Computed values

With HSE06 hybrid DFT, we obtain for CuCoO3 in R-3 a magnitude of the largest Cu magnetic moment within atomic spheres of 1.05 Bohr magnetons.